- NbCrB8 (space group C2/m): AM05 unit cell volume 162.4 Å³, number of formula units Z 2
- O2Sr (space group Immm): DFT-PBEsol unit cell volume 89.37 Å³, number of atoms in the cell 6
- F6Li2Ti (space group P-31m): SevenNet-0 (machine-learned potential) cell volume V (9 atoms) 96.10 Å³
- BaLi2Se4Sn (space group I-42m): r²SCAN+rVV10 unit-cell volume 428.2 Å³, number of atoms in the cell 16
- LiGaTe2 (space group I4/mcm): DFT-HSE06 unit-cell volume (Z = 4) 427.7 Å³
- Rb2AuAlF6 (space group Fm-3m): PBEsol+D3 unit cell volume (Z = 4) 619.3 Å³
- CaS6SnTi2 (space group P4/mmm): PET-OMAD-S (machine-learned potential) cell volume 205.2 Å³, number of formula units Z 1
- C2MgSnTi4 (space group P-6m2): DFT-PBEsol conventional cell volume 119.0 Å³, number of formula units Z 1, volume per atom 14.87 Å³
- CoF6Ti (space group R-3): r²SCAN+U conventional cell volume (hexagonal axes) 313.9 Å³, number of formula units Z 3
- Ra2BiInO5 (space group Cc): DFT-r2SCAN volume of the conventional unit cell 710.3 Å³, number of formula units Z 4
- AsIn3Sb2 (space group P-3m1): DFT-r2SCAN cell volume V 158.9 Å³, number of formula units Z 1
- Al3PdRu2 (space group Cmmm): SevenNet-l3i5 (machine-learned potential) unit cell volume 164.5 Å³, number of formula units Z 2, volume per atom 13.71 Å³
- Ba2MnSb4V (space group I-4m2): DFT-PBEsol (remark: not the ground state) unit cell volume (Z = 2) 456.2 Å³
- Mg7Sc2Sn (space group P4/mmm): BEEF-vdW unit cell volume 462.6 Å³, number of atoms in the cell 20
- LaPtGa6 (space group P4/mmm): DFT-r2SCAN volume of the conventional unit cell (Z = 1) 152.1 Å³
- O4ThV (space group P21/c): DFT-HSE06 unit cell volume 312.0 Å³, number of atoms in the cell 24
- GaNaTe2 (space group I4/mcm): PET-OMat-S+D3(BJ) (machine-learned potential) unit cell volume 435.8 Å³, number of atoms in the cell 16
- CuGa2SbTe2 (space group I-4m2): DFT-r2SCAN conventional cell volume 334.3 Å³, number of atoms in the cell 12, volume per atom 27.86 Å³
- La3Ru2Sn3 (space group C2/m): DFT-r2SCAN unit cell volume 417.0 Å³, number of formula units Z 2, volume per atom 26.06 Å³
- CdMg4STe4 (space group Imm2): DFT-PBEsol volume of the conventional unit cell 636.5 Å³, number of atoms in the cell 20
- AlAsInSb (space group Pmn21): DFT-r2SCAN unit cell volume 227.8 Å³, number of atoms in the cell 8, volume per atom 28.47 Å³
- KLiNbO6Ta (space group R3): SevenNet-0 (machine-learned potential) unit cell volume (hexagonal axes) 386.0 Å³, number of atoms in the cell 30
- HgN2Si (space group P-6m2): optB86b-vdW volume of the unit cell 59.10 Å³, number of formula units Z 1
- AgSi3Sr (space group I4mm): MACE-MPA-0 (machine-learned potential) volume of the conventional unit cell 198.9 Å³, number of atoms in the cell 10, volume per atom 19.89 Å³